formula	symmetry	method	result
strontium nitride	C2/m, no. 12	r²SCAN	volume of the unit cell 638.1 Å³; number of atoms in the cell 30
HfSiC2	P63mc	PET-OMat-S+D3(BJ) (machine-learned potential)	volume of the unit cell (8 atoms) 104.4 Å³; volume per atom 13.05 Å³
HfMoCN	P3m1, no. 156	r²SCAN	volume of the unit cell (4 atoms) 44.64 Å³
calcium iridate	I4/mcm, no. 140	GGA-PBE	volume of the unit cell (20 atoms) 240.9 Å³; volume per atom 12.04 Å³
potassium hexachlorostannate(IV)	P-3m1, no. 164	HSE	volume of the unit cell (Z = 1) 278.0 Å³
HSbTe3	R-3, no. 148	GGA-PBEsol	volume of the unit cell (hexagonal axes, 30 atoms) 750.9 Å³; volume per atom 25.03 Å³
HfTi2Zn2Al2	C2/m, no. 12	SevenNet-0 (machine-learned potential)	volume of the unit cell 459.4 Å³; number of formula units Z 4
Si2GeC	Ama2, no. 40	GFN1-xTB (tight binding)	volume of the unit cell (Z = 4) 264.8 Å³
C2H6Cd	P21/c, no. 14	r2SCAN+D3(BJ)	volume of the unit cell 360.3 Å³; number of formula units Z 4
zinc-blende cadmium selenide	-	PET-OMAD-S (machine-learned potential)	volume of the unit cell 225.2 Å³; number of formula units Z 4; volume per atom 28.15 Å³
GaSnS3	P21, no. 4	r2SCAN+rVV10	volume of the unit cell (Z = 2) 229.6 Å³
CaNiSi2O6 clinopyroxene	-	r2SCANh	volume of the unit cell 433.6 Å³; number of formula units Z 4; volume per atom 10.84 Å³